DFT results

LiRhO2 [R-3m], on the lattice of LiCoO2
functional: DFT (PBE)
calculated direct gap E<sub>g</sub>,dir: 1.517 eV